Calculated properties

Formula	Symmetry	Theory	Result
BaRhCoSn2 intermetallic	#129	DFT-PBEsol	volume of the conventional unit cell (Z = 2) 216.5 Å³
CaZnTa2N2O4	#121	DFT-r2SCAN	volume of the conventional unit cell 235.4 Å³; number of formula units Z 2